{"compound": "indium niobium molybdenum oxide (In₁₆Nb₁₅MoO₄₈)", "space_group": "P1, #1", "method": "r2SCAN+rVV10", "modulus of rigidity (G) [GPa]": 22, "elastic modulus [GPa]": 54}
{"compound": "calcium tantalum vanadium oxide (Ca₂TaVO₆)", "space_group": "P-1, #2", "method": "r2SCAN+U", "modulus of rigidity (G) [GPa]": 93.8, "elastic modulus [GPa]": 240, "transverse contraction ratio": 0.28, "D_calc [g/cm³]": 5.77, "modulus of hydrostatic compression [GPa]": 178, "elastic anisotropy (universal index)": 0.18}
{"compound": "calcium cobalt silicide (Ca₂CoSi)", "space_group": "R3m, #160", "method": "r2SCAN meta-GGA", "modulus of rigidity (G) [GPa]": 13, "elastic modulus [GPa]": 34}
{"compound": "Hf2Ti4Al3C3", "space_group": "C2/c", "method": "r2SCAN meta-GGA", "modulus of rigidity (G) [GPa]": 112, "elastic modulus [GPa]": 266, "transverse contraction ratio": 0.19, "D_calc [g/cm³]": 6.35, "modulus of hydrostatic compression [GPa]": 140, "elastic anisotropy (universal index)": 0.13}
{"compound": "actinium boride (AcB₆)", "space_group": "Pm-3m, #221", "method": "r2SCAN meta-GGA", "modulus of rigidity (G) [GPa]": 157, "elastic modulus [GPa]": 364}
{"compound": "intermetallic ScBi₂", "space_group": "I4/mmm, #139", "method": "r2SCAN+rVV10", "modulus of rigidity (G) [GPa]": 26.6, "elastic modulus [GPa]": 64.4, "transverse contraction ratio": 0.21, "D_calc [g/cm³]": 9.24, "modulus of hydrostatic compression [GPa]": 32.1, "elastic anisotropy (universal index)": 0.87}
{"compound": "lithium copper cobalt oxide (Li₂CuCo₂O₆)", "space_group": "C2/m, #12", "method": "r2SCAN meta-GGA", "modulus of rigidity (G) [GPa]": 66, "elastic modulus [GPa]": 167}
{"compound": "yttrium iron silicide (YFeSi₃)", "space_group": "I4mm, #107", "method": "r2SCAN meta-GGA", "modulus of rigidity (G) [GPa]": 72, "elastic modulus [GPa]": 183}
{"compound": "Y3Au3Bi4", "space_group": "I-43d", "method": "r2SCAN+rVV10", "modulus of rigidity (G) [GPa]": 39, "elastic modulus [GPa]": 101}
{"compound": "MoPt9Cu2", "space_group": "P4/mmm", "method": "r2SCAN meta-GGA", "modulus of rigidity (G) [GPa]": 90.3, "elastic modulus [GPa]": 243, "transverse contraction ratio": 0.34, "D_calc [g/cm³]": 18.7, "modulus of hydrostatic compression [GPa]": 258, "elastic anisotropy (universal index)": 0.33}
{"compound": "lanthanum iron gallium sulfide (La₃FeGaS₇)", "space_group": "P6₃, #173", "method": "r2SCAN meta-GGA", "modulus of rigidity (G) [GPa]": 26.0, "elastic modulus [GPa]": 68.0, "transverse contraction ratio": 0.31, "D_calc [g/cm³]": 4.64, "modulus of hydrostatic compression [GPa]": 58.1, "elastic anisotropy (universal index)": 0.63}
{"compound": "intermetallic ErZnGa", "space_group": "P6₃/mmc, #194", "method": "r2SCAN meta-GGA", "modulus of rigidity (G) [GPa]": 64.7, "elastic modulus [GPa]": 155, "transverse contraction ratio": 0.20, "D_calc [g/cm³]": 8.64, "modulus of hydrostatic compression [GPa]": 81.8, "elastic anisotropy (universal index)": 0.41}
{"compound": "magnesium niobium vanadium oxide (MgNb₄VO₁₂)", "space_group": "P1, #1", "method": "r2SCAN+U", "modulus of rigidity (G) [GPa]": 60.6, "elastic modulus [GPa]": 153, "transverse contraction ratio": 0.27, "D_calc [g/cm³]": 4.87, "modulus of hydrostatic compression [GPa]": 106, "elastic anisotropy (universal index)": 0.35}
{"compound": "intermetallic HfTa₃Nb", "space_group": "Cmcm, #63", "method": "r2SCAN meta-GGA", "modulus of rigidity (G) [GPa]": 46.5, "elastic modulus [GPa]": 128, "transverse contraction ratio": 0.38, "D_calc [g/cm³]": 14.4, "modulus of hydrostatic compression [GPa]": 171, "elastic anisotropy (universal index)": 0.13}
{"compound": "CrTiN2", "space_group": "R-3m", "method": "r2SCAN meta-GGA", "modulus of rigidity (G) [GPa]": 193, "elastic modulus [GPa]": 472}
{"compound": "intermetallic Cu₃In", "space_group": "P6₃/mmc, #194", "method": "DFT (PBEsol)", "modulus of rigidity (G) [GPa]": 37, "elastic modulus [GPa]": 101}